Computed values

| Crystal | Space group | Theory | Result |
|---|---|---|---|
| Ba₄PI₅ | C2/m | GGA-PBEsol | conventional cell volume 920.3 Å³; number of atoms in the cell 20 |
| Cu₂HgSnSe₄ | Pmm2 | r2SCAN meta-GGA | unit cell volume (Z = 1) 199.0 Å³ |
| Al₄PAs₃ | I4̄2m | DFT-LDA | unit cell volume 348.4 Å³; number of formula units Z 2 |
| Ga₃Al₃As₄P₂ | P1 | GFN1-xTB (tight binding) | conventional cell volume (12 atoms) 268.6 Å³ |
| Zr₇TiNi₄ | Imma | GGA-PBEsol | volume of the conventional unit cell (48 atoms) 838.1 Å³ |
| RbGd₂GaS₅ | I4/mcm | r2SCAN+rVV10 | unit cell volume 815.4 Å³; number of atoms in the cell 36 |
| strontium dioxide (SrO₂) | I4/mmm | vdW-DF-cx | unit cell volume 83.93 Å³; number of atoms in the cell 6 |
| HfTeSCl2 | Cm | r2SCAN+D3(BJ) | unit-cell volume 509.1 Å³; number of formula units Z 4 |
| BaFeO₃ | Pm3̄m | HSE06 hybrid DFT | unit-cell volume 61.17 Å³; number of atoms in the cell 5 |
| TiTe5 | Cmcm | r2SCAN+D4 | unit cell volume (Z = 4) 776.2 Å³ |
| VW3 | Immm | GGA-PBEsol | cell volume 119.9 Å³; number of formula units Z 2 |
| AgZnF3 | Pnma | SevenNet-0 (machine-learned potential) | unit cell volume (20 atoms) 266.0 Å³; volume per atom 13.30 Å³ |
| hawleyite (cadmium monosulfide) | - | PET-OMAD-S (machine-learned potential) | unit cell volume (Z = 4) 197.9 Å³; volume per atom 24.74 Å³ |
| CuBiSCl₂ | Cmcm | r2SCAN+D3(BJ) | unit cell volume 426.6 Å³; number of formula units Z 4; volume per atom 21.33 Å³ |
| Pt₈AlSnGe₆ | Pm | r2SCAN meta-GGA | volume of the unit cell 267.4 Å³; number of atoms in the cell 16 |
| TiNbWC₃ | P3m1 | r2SCAN meta-GGA | volume of the unit cell 63.54 Å³; number of formula units Z 1; volume per atom 10.59 Å³ |
| Cd₂SnS₄ | I4̄ | PET-OMAD-S (machine-learned potential) | cell volume V 347.4 Å³; number of atoms in the cell 14; volume per atom 24.82 Å³ |
| GaAlAsSb | Pmc2₁ | r2SCAN meta-GGA | unit cell volume 207.1 Å³; number of formula units Z 2 |
| PtNiAl₄ | I422 | MACE-MPA-0 (machine-learned potential) | conventional cell volume (12 atoms) 182.5 Å³ |
| stannic sulfide (SnS₂) | I4̄2d | r2SCAN+rVV10 | volume of the unit cell 324.0 Å³; number of atoms in the cell 12 |
| CrRu₂ | P6₃/mmc | GGA-PBEsol | volume of the conventional unit cell 76.70 Å³; number of atoms in the cell 6; volume per atom 12.78 Å³ |
| Hg4SeTe2S | Aem2 | GGA-PBEsol | unit cell volume 983.2 Å³; number of formula units Z 4 |
| HfV3O9 | Cc | r2SCAN+U | unit cell volume 874.1 Å³; number of atoms in the cell 52 |
| NiCu | Pnma | MEAM (force field) | unit cell volume 181.6 Å³; number of formula units Z 8 |
| Sc₂SeS | R3m | DFT-LDA | cell volume (hexagonal axes) 213.1 Å³; number of atoms in the cell 12; volume per atom 17.76 Å³ |
| KNa3I4 | Cmmm | r2SCAN meta-GGA | unit cell volume 581.3 Å³; number of formula units Z 2 |
| PbBiSbO₆ | P3̄1c | r2SCAN meta-GGA | unit cell volume (Z = 2) 256.7 Å³ |
| Sr6N2BiSb | Fm-3m | DFT-LDA | cell volume (40 atoms) 1055 Å³ |
| BNH₂ | P4₃2₁2 | PET-MAD-S 1.6+D3(BJ) (machine-learned potential) | unit cell volume (Z = 12) 452.1 Å³; volume per atom 9.418 Å³ |
| HoMoO₄Br | P1̄ | r2SCAN meta-GGA | unit-cell volume (28 atoms) 490.3 Å³; volume per atom 17.51 Å³ |
| C₄H₄N₈O₂ | P2₁/c | rVV10 | conventional cell volume (36 atoms) 356.0 Å³ |
| Te₂SO₄F₆ | P2₁2₁2₁ | r2SCAN meta-GGA | volume of the unit cell 794.6 Å³; number of formula units Z 4 |